ScIn2N3 (Cm) by r2SCAN meta-GGA → magnetic moment 0.00 μB/atom